Simulation summary

1. Ti4VN5 (space group I4/m): DFT (r2SCAN) energy of formation -1.82 eV/atom
2. Ba2Ag3Au4In (space group P-4m2): DFT (r2SCAN) mean Bader basin volume (Ba) 27.3 Å³, mean Bader basin volume (Ag) 21.7 Å³, mean Bader basin volume (Au) 27.5 Å³, mean Bader basin volume (In) 23.1 Å³
3. RhPdZnSn (space group F-43m): DFT (r2SCAN) electrons per atom (filled shells, Rh 4d) 8.7, band centre from the Fermi level (filled shells, Rh 4d) -2.57 eV, electrons per atom (filled shells, Pd 4d) 9.4, band centre from the Fermi level (filled shells, Pd 4d) -3.72 eV, electrons per atom (filled shells, Zn 3d) 10, band centre from the Fermi level (filled shells, Zn 3d) -7.76 eV
4. As2S2Se (space group R-3m): rVV10 lowest optical phonon at the zone centre (negative if imaginary) -81.37 cm⁻¹
5. Ba2Pd4ZnSb3 (space group P-4m2): DFT (r2SCAN) states at Fermi level with spin-orbit coupling 0.48 per eV per atom
6. Rb2TeAt6 (space group I4/m): DFT (PBEsol) (remark: doubtful) hole mass (harmonic mean over directions) 0.740 m_e
7. Ba3HfZr2O9 (space group P-3m1): DFT (r2SCAN) rms displacement along one axis at 298 K (Ba) 0.084 Å, rms displacement along one axis at 298 K (Hf) 0.053 Å, rms displacement along one axis at 298 K (Zr) 0.055 Å, rms displacement along one axis at 298 K (O) 0.100 Å
8. Ba2VH6 (space group Fm-3m): DFT (r2SCAN) quadrupole coupling size (V) 0.037 MHz, highest NQR line (V) 0.008 MHz, field gradient Vzz (H) 0.42 ×10²¹ V/m², field gradient's asymmetry (H) 0.00, quadrupole coupling size (H) 0.029 MHz, highest NQR line (H) 0.022 MHz
9. LaAg4Zn4In4 (space group I4/mcm): DFT (r2SCAN) energy of formation -0.19 eV/atom
10. Rb2TbScTe4 (space group P2/m), point defect Ce_{Tb}, in the growth that favours it most: r²SCAN+rVV10 with HSE06 band edges formation energy with Fermi level in mid gap 0.14 eV
11. Y2NiSn3 (space group Cm): DFT (r2SCAN) field gradient Vzz (Ni) 1.20 ×10²¹ V/m², field gradient's asymmetry (Ni) 0.37, quadrupole coupling size (Ni) 4.71 MHz, highest NQR line (Ni) 2.40 MHz
12. Sr2Si5N8 (space group Pmn2_1): DFT (r2SCAN) elastic constant (C44) 112 GPa, elastic constant (C55) 106 GPa, elastic constant (C66) 60.2 GPa
13. PtIrS4 (space group C2/m): r²SCAN+rVV10 wavelength (dip in reflectance) 700 nm, reflectance (dip in reflectance) 33 %
14. Er2NCl3 (space group C2/m): r²SCAN+rVV10 distance to the next valence band 0.50 eV
15. BaV2O2F8 (space group P-1), at 300 K: r²SCAN+rVV10 lattice thermal conductivity 1.6 W/(m K), isotopically pure lattice thermal conductivity 1.6 W/(m K), lattice thermal conductivity in 100 nm grains 1.4 W/(m K), lattice thermal diffusivity 0.63 mm²/s, isochoric heat capacity 2.51 MJ/(m³ K), heat capacity weighted anharmonic linewidth percent of frequency 3.2
16. PdGaF5 (space group Immm): DFT (r2SCAN) mean Bader charge (Pd) 1.40 e, mean Bader charge (Ga) 2.24 e, mean Bader charge (F) -0.73 e